Calculated properties

compound & space group & theory & result \\
\hline
Ag$_{5}$Co$_{2}$F$_{12}$ & C2/m & r²SCAN+U shifted to the HSE06 gap & RI at 589 nm (43° from the c axis) 2.10; refractive index for 589 nm light polarised at an angle of 24° to the a-axis 2.66; refractive index n$_{b}$ at 589 nm 2.64 \\
FrFe(CO$_{3}$)$_{2}$ & R$\bar{3}$ & r²SCAN+U shifted to the HSE06 gap & ordinary refractive index at 589 nm 1.87; n$_{c}$(589 nm) 1.65 \\
TlBaO$_{2}$Br & Cmcm & r²SCAN shifted to the HSE06 gap & a-axis refractive index at 589 nm 2.01; refractive index n$_{b}$ at 589 nm 2.22; n$_{c}$(589 nm) 1.98 \\
Cd$_{2}$TeS & P$\bar{4}$m2 & r²SCAN+rVV10 shifted to the HSE06 gap & ordinary refractive index at 589 nm 2.67; n$_{c}$(589 nm) 2.77 \\
NiMn(PO4)2 & P21/m & r²SCAN+U shifted to the HSE06 gap & RI at 589 nm (5° from the c axis) 2.35; refractive index at 589 nm nearly normal to the bc plane 2.56; refractive index n$_{b}$ at 589 nm 2.74 \\
Rb3AgSi4 & Pmmn & r²SCAN shifted to the HSE06 gap & a-axis refractive index at 589 nm 3.08; refractive index n$_{b}$ at 589 nm 3.01; n$_{c}$(589 nm) 4.47 \\
C$_{8}$H$_{10}$F$_{3}$N$_{3}$O$_{4}$ & P1 & r²SCAN+rVV10 shifted to the HSE06 gap & n (λ = 589 nm, E at 35° to b) 1.56; RI at 589 nm (36° from the c axis) 1.62; refractive index for 589 nm light polarised at an angle of 51° to the a-axis 1.65 \\
C$_{12}$H$_{22}$O$_{4}$Pb & P$\bar{1}$ & r²SCAN shifted to the HSE06 gap with spin–orbit coupling & refractive index for 589 nm light polarised at an angle of 34° to the a-axis 1.66; n (λ = 589 nm, E at 38° to b) 1.67; RI at 589 nm (43° from the c axis) 1.70 \\
C$_{14}$H$_{24}$N$_{6}$O$_{12}$S$_{2}$Zn & P$\bar{1}$ & r²SCAN+rVV10 shifted to the HSE06 gap & refractive index for 589 nm light polarised at an angle of 51° to the a-axis 1.57; refractive index for 589 nm light polarised at an angle of 39° to the a-axis 1.85; n (λ = 589 nm, E at 35° to b) 2.11 \\
Ca$_{2}$CrTiO$_{6}$ & P2$_{1}$/c & r²SCAN+U shifted to the HSE06 gap & refractive index n$_{b}$ at 589 nm 2.54; refractive index for 589 nm light polarised at an angle of 8° to the a-axis 2.65; RI at 589 nm (close to the ab-plane normal) 2.86 \\
C$_{15}$H$_{17}$N$_{5}$O & P$\bar{1}$ & r²SCAN+rVV10 shifted to the HSE06 gap & RI at 589 nm (24° from the c axis) 1.53; refractive index for 589 nm light polarised at an angle of 40° to the a-axis 1.98; n (λ = 589 nm, E at 25° to b) 2.43 \\
FrCu3S2 & P-3m1 & r²SCAN+rVV10 shifted to the HSE06 gap & ordinary refractive index at 589 nm 2.51; n$_{c}$(589 nm) 2.10 \\
UGa₂SrBr₈ & P2/m & r²SCAN+U shifted to the HSE06 gap & refractive index for 589 nm light polarised at an angle of 43° to the a-axis 1.97; n (λ = 589 nm, E at 8° to b) 2.03; RI at 589 nm (45° from the c axis) 2.20 \\
CdWF6 & C2/m & r²SCAN+U+rVV10 shifted to the HSE06 gap & refractive index n$_{b}$ at 589 nm 1.61; refractive index for 589 nm light polarised at an angle of 38° to the a-axis 1.66; RI at 589 nm (49° from the c axis) 1.71 \\
SrAg2GaF8 & P2/m & r²SCAN shifted to the HSE06 gap & refractive index n$_{b}$ at 589 nm 0.87; refractive index for 589 nm light polarised at an angle of 7° to the a-axis 1.54; RI at 589 nm (close to the ab-plane normal) 1.69 \\
PtGeO$_{4}$ & P2/m & r²SCAN shifted to the HSE06 gap & RI at 589 nm (27° from the c axis) 2.31; refractive index for 589 nm light polarised at an angle of 27° to the a-axis 2.38; refractive index n$_{b}$ at 589 nm 2.52 \\